Calculations on monoclinic HgBeS2 (#8) with r2SCAN (remark: signs depend on the cell's orientation) yield an EO coefficient r42 of 9.13 pm/V, an EO coefficient r11 of -6.59 pm/V, an EO coefficient r62 of 4.48 pm/V, an EO coefficient r31 of 3.55 pm/V, an EO coefficient r21 of 3.12 pm/V and an EO coefficient r51 of -2.84 pm/V.